Simulation summary

FeCu2SiSe4 in I-42m (T = 300 K) was studied in DFT (r2SCAN), where its lattice thermal conductivity κL equals 6.1 W m⁻¹ K⁻¹, its monoisotopic lattice thermal conductivity equals 6.2 W m⁻¹ K⁻¹, its lattice thermal conductivity of a polycrystal with 100 nm grains equals 2.7 W m⁻¹ K⁻¹, its lattice heat diffusivity equals 3.3 mm²/s, its isochoric heat capacity per unit volume equals 1.83 MJ/(m³ K) and its mode-heat-capacity-weighted average anharmonic linewidth as a percentage of frequency equals 1.8. GeSCl2 in Pna21 was studied in an optimally tuned hybrid (PBE-based), where its SR exact-exchange weight from optimal tuning equals 32.0 % and its position variance ⟨r²⟩ − ⟨r⟩² of the tuning Wannier function equals 1.74 Å². HfTiTe4 in P2/m (at 4.5 GPa) was studied in HSE06+D3(BJ) (remark: without LO-TO splitting), where its ω_max(Γ) equals 300 cm⁻¹. Within r2SCAN+U+rVV10 shifted to the HSE06 gap, TiNpCl6 in C2/m is found to have a static refractive index n(0) of 1.97, an ε∞ of 3.89, a RI at 589 nm of 2.34, a long-wavelength birefringence of 0.270, an optical birefringence at 589 nm of 0.897 and a lowest photon energy with direct absorption coefficient α_dir ≥ 1 μm⁻¹ of 2.17 eV. Within HSE06 + spin-orbit coupling, holes in In2GeS4 in C2/m is found to have a S (600 K, doping 1e+18 cm⁻³) of 627 uV/K, a S (600 K, doping 1e+19 cm⁻³) of 429 uV/K, a S (600 K, doping 1e+20 cm⁻³) of 237 uV/K and a S (600 K, doping 1e+21 cm⁻³) of 84 uV/K. Within DFT (r2SCAN), BiGd3O7 in Cmcm is found to have a formation energy relative to the convex hull of 7 meV/atom, a crystal binding energy relative to isolated atoms of 6.02 eV atom⁻¹, a density of 8.35 g/cm^3 and a formation enthalpy with spin-orbit coupling of -2.864 eV atom⁻¹. Within r2SCAN shifted to the HSE06 gap + spin-orbit coupling, NaK5I6 in C2/m is found to have a static refractive index n(0) of 1.74, an ε∞ of 3.04, a RI at 589 nm of 1.78, a long-wavelength birefringence of 0.000, an optical birefringence at 589 nm of 0.000 and an Abbe number Vd of 26. FeV(PO4)2F2 in P-1 was studied in hybrid DFT (HSE06), where its calculated energy gap equals 2.39 eV. Within HSE06 + spin-orbit coupling, electrons in tetragonal BiOBr in P4/nmm is found to have a maximum PF/τ at 300 K of 4.4 ×10¹⁰ W/(m K² s), a maximum PF/τ at 600 K of 14 ×10¹⁰ W/(m K² s) and a maximum PF/τ at 900 K of 24 ×10¹⁰ W/(m K² s). SnGaPd in F-43m was studied in PET-OMat-S (machine-learned potential), where its highest Γ-point phonon frequency of the simulation cell equals 168.4 cm⁻¹. The (11-1) surface of BaAgAsS3 in C2/m (ending in half a plane of S over As) was studied in r2SCAN+rVV10, where its vertical relaxation of surface sulfur (negative towards the centre of the slab) equals -0.30 Å. LiP5 in Pna21 was studied in r2SCAN + spin-orbit coupling, where its intrinsic Seebeck coefficient at 900 K equals -236 uV/K. Au vacancy in K5AuP2 in P63/mmc (in the growth that favours it most) was studied in r2SCAN+rVV10 with HSE06 band edges, where its defect formation enthalpy with the Fermi energy at midgap equals 0.90 eV. CsRb2K(TeO3)2 in P321 was studied in DFT (r2SCAN), where its enthalpy of formation equals -1.61 eV atom⁻¹. Within HSEsol, Mo4NbW in P-3m1 is found to have an electronic DOS in a window of about ±0.2 eV centered on the Fermi energy of 0.435 states/eV per atom. YSi2NbO8 in I-4m2 was studied in DFT (PBEsol), where its calculated minimum direct band gap equals 2.856 eV. Within DFT (r2SCAN), the Hg2Li3NaO4 (001) surface in Pm is found to have a surface formation energy of 0.46 J m⁻². Within r2SCAN+rVV10, PbCs2Cl2F2 in I4/mmm is found to have a Cl 3p orbital occupancy per atom of 5.7, a centre of gravity of the occupied Cl 3p states with respect to the top of the valence band of -1.85 eV, a F 2p orbital occupancy per atom of 5.7 and a centre of gravity of the occupied F 2p states with respect to the top of the valence band of -3.45 eV. ZnCd4Se5 in I-4m2 was studied in Stillinger-Weber (force field), where its elastic constant C44 equals 33.31 GPa, its isotropic Poisson ratio (VRH) equals 0.270, its vL (polycrystal) equals 4.118 km s⁻¹, its polycrystalline transverse sound velocity equals 2.313 km s⁻¹ and its Debye temperature from elastic constants equals 256.6 K. Within hybrid DFT (HSE06), a chemically disordered alloy of Cu3Sb0.375As0.625S4 in I-42m is found to have a gap from the valence-band maximum to the conduction-band edge at zone-boundary k = (0.5, 0.5, 0.5) of 0.87 eV. CrRb3Br6 in R-3c was studied in r2SCAN+U+rVV10, where its effective hole mass parallel to the ab plane equals 5.2 m_0 and its mh* (∥ c) equals 2.8 m_0. Within r2SCAN shifted to the HSE06 gap, Lu3Gd5O12 in I212121 is found to have an index of refraction for a-polarized light (589 nm) of 1.98, a refractive index for 589 nm light polarised parallel to the b-axis of 1.99 and a refractive index for 589 nm light polarised parallel to the c-axis of 1.98. InSBr in P3m1 was studied in RPA@r2SCAN, where its enthalpy of formation equals -0.95 eV atom⁻¹. Within r2SCAN+rVV10, Tl3KCl4 in Cmmm is found to have a centre of gravity of the occupied Cl 3p states with respect to the top of the valence band of -2.36 eV. Within DFT (r2SCAN), In2CuCa8 in C2/m is found to have an elastic stiffness C11 of 38.7 GPa, an elastic stiffness C12 of 18.1 GPa, an elastic stiffness C13 of 16.4 GPa, an elastic stiffness C22 of 53.4 GPa, an elastic stiffness C23 of 19.3 GPa and an elastic stiffness C33 of 41.4 GPa. R-3m LiCoO2(10-14) on Fm-3m CaTe(100) was studied in r2SCAN+rVV10 with HSE06 band edges, where its ΔEv (LiCoO2 relative to CaTe) equals -1.86 eV and its ΔEc (LiCoO2 relative to CaTe) equals 0.365 eV. Within GFN1-xTB (tight binding), VTiCN in R3m (at 7.5 GPa) (remark: without LO-TO splitting) is found to have an ω_max(Γ) of 592 cm⁻¹. Sn3Si2Ge in Imm2 was studied in hybrid DFT (HSE06), where its lowest optical-branch frequency at the BZ center (negative for an imaginary mode) equals 65.73 cm⁻¹. Within r2SCAN+U+rVV10, NbTiI6 in C2/m is found to have an enthalpy of formation of -0.75 eV atom⁻¹. Within DFT (r2SCAN), Sn2Ag7Mg2 in C2/m is found to have a color coordinate L* of 85, an a* of 2, a b* value of -1 and a C*ab of 2. CuNbHf2 in P4/mmm was studied in DFT (r2SCAN), where its real permittivity ε′ at 633 nm equals -3.3 and its imaginary part of the dielectric constant at a wavelength of 633 nm equals 16. Sc4Si7 in P-6m2 was studied in DFT (r2SCAN), where its net spin moment equals 0.00 μ_B/atom.